Simulation summary

a learned potential, harmonic, at constant volume, on a structure that the potential relaxed and DFT didn't predicts that Cs2CN2HCl [Pnma] has a harmonic heat capacity at 298 K by a learned potential of 130.2 J/(mol K).

PET-OMat, harmonic, at constant volume, on a structure that the potential relaxed and DFT didn't gives Fe2RbTe3 [Cmcm] a harmonic heat capacity at 298 K by a learned potential of 144.6 J/(mol K).

a learned potential, harmonic, at constant volume, on a structure that the potential relaxed and DFT didn't predicts that LiCa3AsO6 [R-3c] (element: Ca) has a harmonic heat capacity at 298 K by a learned potential of 208 J/(mol K).

a learned potential, harmonic, at constant volume, on a structure that the potential relaxed and DFT didn't predicts that AlWB MAB phase has a harmonic heat capacity at 298 K by a learned potential of 57.9 J/(mol K).

a learned potential, harmonic, at constant volume, on a structure that the potential relaxed and DFT didn't predicts that Y5Sr2As5 [I4/mmm] (element: Sr) has a harmonic heat capacity at 298 K by a learned potential of 287 J/(mol K).

PET-MAD, harmonic, at constant volume, on a structure that the potential relaxed and DFT didn't gives CsKAu2S4 [P4/mnc] (element: K) a harmonic heat capacity at 298 K by a learned potential of 185.6 J/(mol K).

PET-MAD, harmonic, at constant volume, on a structure that the potential relaxed and DFT didn't predicts that Nb3BaO6 [P-62m] has a harmonic heat capacity at 298 K by a learned potential of 193 J/(mol K).

PET-MAD, harmonic, at constant volume, on a structure that the potential relaxed and DFT didn't gives W2NbKSe6 [P-62m] a harmonic heat capacity at 298 K by a learned potential of 233 J/(mol K).

a learned potential, harmonic, at constant volume, on a structure that the potential relaxed and DFT didn't predicts that LiBaSb [P63/mmc] (element: Sb) has a harmonic heat capacity at 298 K by a learned potential of 70.2 J/(mol K).

a learned potential, harmonic, at constant volume, on a structure that the potential relaxed and DFT didn't gives SnFe2CrGe2 [Cmmm] a harmonic heat capacity at 298 K by a learned potential of 138.0 J/(mol K).

a learned potential, harmonic, at constant volume, on a structure that the potential relaxed and DFT didn't gives CuBaRbC4 [R3m] a harmonic heat capacity at 298 K by a learned potential of 142.1 J/(mol K).

a learned potential, harmonic, at constant volume, on a structure that the potential relaxed and DFT didn't predicts that NiNa2Cl6 [P2_1/c] (element: Na) has a harmonic heat capacity at 298 K by a learned potential of 207.9 J/(mol K).

a learned potential, harmonic, at constant volume, on a structure that the potential relaxed and DFT didn't predicts that Al2SiCN2 [P6_3mc] has a harmonic heat capacity at 298 K by a learned potential of 85.8 J/(mol K).

a learned potential, harmonic, at constant volume, on a structure that the potential relaxed and DFT didn't predicts that LaIn3 [Pm-3m] (element: La) has a harmonic heat capacity at 298 K by a learned potential of 98.0 J/(mol K).

a learned potential, harmonic, at constant volume, on a structure that the potential relaxed and DFT didn't gives KMg4B3O9 [P2/c] a harmonic heat capacity at 298 K by a learned potential of 269 J/(mol K).

a learned potential, harmonic, at constant volume, on a structure that the potential relaxed and DFT didn't gives Ca3Li4Si4 [Immm] a harmonic heat capacity at 298 K by a learned potential of 243 J/(mol K).

PET-OMAD, harmonic, at constant volume, on a structure that the potential relaxed and DFT didn't gives Ca3Cu2N3 [I4/mmm] a harmonic heat capacity at 298 K by a learned potential of 168.0 J/(mol K).

a learned potential, harmonic, at constant volume, on a structure that the potential relaxed and DFT didn't predicts that AlNaF4 [I4_1/a] has a harmonic heat capacity at 298 K by a learned potential of 118.2 J/(mol K).

a learned potential, harmonic, at constant volume, on a structure that the potential relaxed and DFT didn't gives NaSb [P2_1/c] (element: Na) a harmonic heat capacity at 298 K by a learned potential of 48.4 J/(mol K).

a learned potential, harmonic, at constant volume, on a structure that the potential relaxed and DFT didn't predicts that GdOF [Pnma] has a harmonic heat capacity at 298 K by a learned potential of 63.3 J/(mol K).

a learned potential, harmonic, at constant volume, on a structure that the potential relaxed and DFT didn't predicts that SnHgNa2S4 [I-42m] has a harmonic heat capacity at 298 K by a learned potential of 183.2 J/(mol K).

a learned potential, harmonic, at constant volume, on a structure that the potential relaxed and DFT didn't predicts that Lu3Si5H [P-62m] (element: Si) has a harmonic heat capacity at 298 K by a learned potential of 186.3 J/(mol K).

a learned potential, harmonic, at constant volume, on a structure that the potential relaxed and DFT didn't predicts that Mg2B3H13 [Cc] has a harmonic heat capacity at 298 K by a learned potential of 184 J/(mol K).

a learned potential, harmonic, at constant volume, on a structure that the potential relaxed and DFT didn't predicts that PtMg2SrLi2 [P-3m1] (element: Sr) has a harmonic heat capacity at 298 K by a learned potential of 136.2 J/(mol K).